Calculated properties

| formula | symmetry | method | result |
|---|---|---|---|
| gold aluminum telluride (AuAlTe2) | I-42d | vdW-DF2 | unit cell volume 539.7 Å³; number of formula units Z 4 |
| rubidium palladium oxide (Rb2PdO2) | Immm | r²SCAN | unit cell volume (10 atoms) 178.9 Å³ |
| B2SeS2 | C2/c | r²SCAN+rVV10 | unit cell volume (Z = 16) 1320 Å³ |
| Ni-Al compound NiAl3 | C2/m | GGA-PBEsol | unit cell volume (Z = 2) 111.4 Å³ |
| cadmium telluride (CdTe) | - | Stillinger-Weber (force field) | unit cell volume 275.4 Å³; number of atoms in the cell 8; volume per atom 34.43 Å³ |
| V-Cr compound V5Cr | Cmmm | r²SCAN | unit cell volume (12 atoms) 156.4 Å³ |
| HfZrTi2S4Se4 | C2/m | HSE06+D3(BJ) | unit cell volume (24 atoms) 500.4 Å³ |
| thallium chromium fluoride (TlCr2F7) | C2/m | r²SCAN+rVV10 | unit cell volume 582.4 Å³; number of formula units Z 4; volume per atom 14.56 Å³ |
| barium strontium hafnium oxide (BaSrHf2O6) | I-42m | GGA-PBEsol | unit cell volume 279.3 Å³; number of formula units Z 2; volume per atom 13.96 Å³ |
| tantalum tungsten carbide (Ta6WC7) | C2/m | r²SCAN | unit cell volume 308.0 Å³; number of formula units Z 2; volume per atom 11.00 Å³ |
| cesium sodium iodide (CsNaI2) | P4/nmm | MS0 | unit cell volume (8 atoms) 389.4 Å³ |
| YRhP | I41md | GGA-PBEsol | unit cell volume (12 atoms) 216.5 Å³ |
| Hf-Mo-Cr compound Hf2Mo3Cr | R-3m | GGA-PBEsol | unit cell volume (hexagonal axes) 301.3 Å³; number of formula units Z 3 |
| Ti3Sn2S5Se5 | P3m1 | HSE06+D3(BJ) | unit cell volume 312.7 Å³; number of formula units Z 1 |
| titanium rhenium germanide (Ti3Re2Ge3) | P6_3/mcm | GGA-PBEsol | unit cell volume 243.5 Å³; number of formula units Z 2 |
| hexagonal Li3Sb | - | RPBE+D3 | unit cell volume (Z = 2) 152.4 Å³ |